r2SCAN with HSE06 band edges run on film of crystalline IrPt on amorphous HfSiO4 (remark: a learned potential made the glass; doubtful) finished: p-type Schottky barrier height = 3.22 eV
r2SCAN with hybrid band edges run on amorphous BYO3 on GaN (remark: a learned potential made the glass) finished: VBO (barrier for holes from GaN into BYO3) = 1.34 eV
r2SCAN with HSE06 band edges run on Bi3Ta on amorphous ZrO2 (remark: a learned potential made the glass; doubtful) finished: p-type Schottky barrier height = 3.75 eV
r2SCAN with hybrid band edges run on amorphous Hf0.8Sr0.2O1.54N0.17 on GaN (remark: a learned potential made the glass) finished: VBO (barrier for holes from GaN into Hf0.8Sr0.2O1.54N0.17) = 0.24 eV
r2SCAN with HSE06 band edges run on film of largely disordered AlCd on amorphous ZrO2, interfacial oxygen 2 nm⁻² (remark: a learned potential made the glass; doubtful) finished: p-type Schottky barrier height = 4.224 eV
r2SCAN+rVV10 with HSE06 band edges run on CsCl-type TbZn(110) on top of X1-La2SiO5(100) (remark: this method failed a lab check: a barrier's change between two metals on one substrate; 4f levels left out) finished: p-type Schottky barrier height = 5.20 eV
r2SCAN with HSE06 band edges run on film of largely disordered Hf3Ru on amorphous HfO2, interfacial oxygen 4.5 nm⁻² (remark: a learned potential made the glass; doubtful) finished: p-type Schottky barrier height = 4.503 eV
r2SCAN with HSE06 band edges run on film of crystalline Hf3MoN4 on amorphous HfSiO4, interfacial oxygen 2 nm⁻² (remark: a learned potential made the glass; doubtful) finished: p-type Schottky barrier height = 4.382 eV
r2SCAN with HSE06 band edges run on film of crystalline OsRu on amorphous HfO2, interfacial oxygen 4.5 nm⁻² (remark: a learned potential made the glass; doubtful) finished: p-type Schottky barrier height = 2.718 eV
r2SCAN with HSE06 band edges run on film of BaOs on amorphous HfO2 (remark: a learned potential made the glass; doubtful) finished: p-type Schottky barrier height = 4.505 eV
r2SCAN with hybrid band edges run on amorphous SiZrO4 on GaN (remark: a learned potential made the glass) finished: VBO (barrier for holes from GaN into SiZrO4) = 1.802 eV
r2SCAN with HSE06 band edges run on film of IrSn on amorphous HfO2 (remark: a learned potential made the glass; doubtful) finished: p-type Schottky barrier height = 3.472 eV
r2SCAN with HSE06 band edges run on NiRh on amorphous Al2O3 (remark: a learned potential made the glass; doubtful) finished: p-type Schottky barrier height = 3.84 eV
r2SCAN with HSE06 band edges run on film of Mo on amorphous Al2O3 (remark: a learned potential made the glass; doubtful) finished: p-type Schottky barrier height = 4.399 eV
r2SCAN with hybrid band edges run on amorphous Y0.6Mg0.4O0.79N0.34 on 4H-SiC (remark: a learned potential made the glass) finished: VBO (barrier for holes from 4H-SiC into Y0.6Mg0.4O0.79N0.34) = 0.844 eV
r2SCAN with HSE06 band edges run on film of AlW on amorphous ZrO2 (remark: a learned potential made the glass; doubtful) finished: p-type Schottky barrier height = 4.277 eV
r2SCAN with HSE06 band edges run on film of Mo3Co on amorphous HfSiO4 (remark: a learned potential made the glass; doubtful) finished: p-type Schottky barrier height = 4.571 eV
r2SCAN with HSE06 band edges run on film of largely disordered Ba3Ni on amorphous HfO2, interfacial oxygen 4.5 nm⁻² (remark: a learned potential made the glass; doubtful) finished: p-type Schottky barrier height = 4.659 eV
r2SCAN+rVV10 with HSE06 band edges run on ZrSiSe contact to single-layer BiOI (remark: this method failed a lab check: a barrier's change between two contacts, against spectra) finished: p-type Schottky barrier height = 1.943 eV
r2SCAN+rVV10 with HSE06 band edges run on TaSe2 contact to single-layer BiOBr (remark: this method failed a lab check: a barrier's change between two contacts, against spectra) finished: p-type Schottky barrier height = 2.393 eV
r2SCAN with HSE06 band edges run on crystalline TaTiC2 on amorphous ZrO2 with 2 O/nm² between them (remark: a learned potential made the glass; doubtful) finished: p-type Schottky barrier height = 2.757 eV
r2SCAN with HSE06 band edges run on amorphous SiO2 on Ge(001) (remark: the glass was annealed by switching bonds; this method missed its lab check) finished: VBO (barrier for holes from Ge into SiO2) = 2.84 eV, internal photoemission threshold = 3.72 eV
r2SCAN with HSE06 band edges run on film of crystalline RuTi on amorphous Al2O3, interfacial oxygen 7 nm⁻² (remark: a learned potential made the glass; doubtful) finished: p-type Schottky barrier height = 3.977 eV
r2SCAN with HSE06 band edges run on film of Cr3W on amorphous HfO2 (remark: a learned potential made the glass; doubtful) finished: p-type Schottky barrier height = 3.97 eV